DFT results

We ran HSE06 on NiPtCu2 (C2/m) (remark: doubtful) and found that its unit-cell volume is 103.6 Å³, its number of formula units Z is 2 and its volume per atom is 12.94 Å³. When SnCs2GeI6 (Cm, #8) is calculated with r²SCAN+rVV10, the unit-cell volume is 892.6 Å³ and the number of formula units Z is 2. When Sc5SeS5 (C2/m, #12) is calculated with r²SCAN, the unit-cell volume (Z = 2) is 431.9 Å³ and the volume per atom is 19.63 Å³. We ran PET-OMat-S (machine-learned potential) on Mg2CaBaSr2P2As2 (Cm, #8) and found that its unit-cell volume is 569.5 Å³ and its number of atoms in the cell is 20. When ScCu2O4 (I41/a) is calculated with HISS, the unit-cell volume is 273.8 Å³ and the number of atoms in the cell is 28. We ran LAK on AlZnSiP3 (Cm, #8) and found that its unit-cell volume (24 atoms) is 480.7 Å³ and its volume per atom is 20.03 Å³. We ran vdW-DF3-opt1 on PtIr (R-3m, #166) and found that its unit-cell volume (hexagonal axes, Z = 6) is 176.7 Å³ and its volume per atom is 14.73 Å³. When Ag4Ni5 (I4/mmm, #139) is calculated with PET-OMat-S (machine-learned potential), the unit-cell volume is 248.5 Å³, the number of formula units Z is 2 and the volume per atom is 13.81 Å³.